Simulation summary

Formula & Space group & Case & Method & Remark & Result \\
\hline
orthorhombic V6FeRu & Cmmm & - & DFT-r2SCAN & - & bare plasma frequency ω_pl 4.81 eV; Fermi velocity v_F (rms) 4.50 ×10⁵ m/s; electrical resistivity times electron MFP 10.6 ×10⁻¹⁶ Ω m²; ω_p,min 4.69 eV; highest plasma frequency ω_p in any direction 5.00 eV; product of bulk resistivity and mean free path (ρ_0λ) along the optimal axis 9.81 ×10⁻¹⁶ Ω m² \\
orthorhombic Zn2VO4(OH) & Pnma & - & DFT-r2SCAN & - & m_h* (∥ b) 1.2 m_e; effective mass of holes in the c direction 3.4 m_e; m_h* along a 21 m_e \\
B19 MoRh & Pmma & - & DFT-r2SCAN & metallic, and in good metals electrons carry most of the heat & bulk-to-shear modulus ratio 2.08; longitudinal sound velocity v_L 6.42 km s⁻¹; transverse sound velocity 3.48 km s⁻¹; mean sound speed 3.88 km s⁻¹; Debye characteristic temperature 474 K; lower limit of lattice thermal conductivity 1.3 W m⁻¹ K⁻¹ \\
triclinic C6H10Cl4N4Pd & P-1 & under 1.5 GPa pressure & HSE06+BSE & - & energy of the first bright exciton 2.879 eV \\